Compound, Symmetry, System, Method, Remark, E_form [eV per atom]
Ba2SnPb3Te6, Cm, -, DFT-PBEsol, -, -0.80
SrMg2Rh, Cmcm, -, DFT-r2SCAN, -, -0.33
monoclinic InZn2Ba2, "C2/c, monoclinic", -, DFT-PBEsol, -, -0.27
monoclinic VMo2Nb3C2N4, "Cm, monoclinic", -, DFT-r2SCAN, -, -0.69
ScAgF4, P21/c, -, DFT-r2SCAN, doubtful: it includes the strain energy of another functional's geometry, -3.21
Ta3Ni4, I4/mmm, -, DFT-r2SCAN, -, -0.27
monoclinic Sc6N3S2O, "C2/m, monoclinic", -, r2SCAN+rVV10, -, -2.36
K3CeY2S6, C2/m, -, r2SCAN+rVV10, -, -2.18
tetragonal Cu6SrAs2, "P4/mmm, tetragonal", -, DFT-r2SCAN, -, -0.31
tetragonal MgCa3, "P4/mmm, tetragonal", -, DFT-r2SCAN, -, -0.03
tetragonal Sn2TiO6, "P42/mnm, tetragonal", -, DFT-r2SCAN, -, -2.33
Ca2MgO3, P-3m1, -, MACE-MPA-0 (machine-learned potential), -, -2.94
rhombohedral ZnRh2B, "R3m, rhombohedral", -, DFT-r2SCAN, -, -0.37
hexagonal Rh12Ba2Si7, "P-6, hexagonal", -, DFT-r2SCAN, -, -0.79
orthorhombic Nb4Si, "Cmcm, orthorhombic", -, DFT-r2SCAN, -, -0.27
hexagonal AgCu3Pd3, "P63/m, hexagonal", -, DFT-r2SCAN, -, -0.04
HfxZr1−xN (x = 0.233), "Fm-3m, cubic", random solid solution, DFT-r2SCAN, -, -1.93
Y4PdPtN4, Cmmm, -, PET-OMat-S (machine-learned potential), -, -1.46
TaPbSe2, P63/mmc, -, DFT-PBEsol, -, -0.69
K2Li2HfSe4, C2/m, -, DFT-HSE06, -, -1.47
hexagonal InCuCe, "P-62m, hexagonal", -, DFT-r2SCAN, -, -0.40
MnAg3, I4/mmm, -, DFT-r2SCAN, not the ground state, 0.04
monoclinic PuNiBaO6, "C2/c, monoclinic", -, r2SCAN+U, -, -2.14
tetragonal Sn4RhCo, "I4/mcm, tetragonal", -, DFT-r2SCAN, -, -0.09
cubic InPtPdCa, "F-43m, cubic", -, DFT-r2SCAN, -, -0.73
MgMo2Si2, P4/mbm, -, DFT-r2SCAN, -, -0.35
tetragonal Bi2Pd9Hf, "P4/mmm, tetragonal", -, DFT-r2SCAN, -, -0.44
C18H10F2N2Te4, P-1, -, r2SCAN-L, doubtful: it includes the strain energy of another functional's geometry, -0.06
monoclinic LaKSiO4, "P21/c, monoclinic", -, DFT-r2SCAN, -, -3.20
rhombohedral ordered PbS0.2Se0.4Te0.4, "R3m, rhombohedral", -, AM05, doubtful: it includes the strain energy of another functional's geometry, -0.45
rhombohedral Mo4Re2TaTi, "R-3m, rhombohedral", -, DFT-PBEsol, -, -0.18
orthorhombic SiTe, "Cmc21, orthorhombic", -, vdW-DF-C09, doubtful: it includes the strain energy of another functional's geometry, 0.03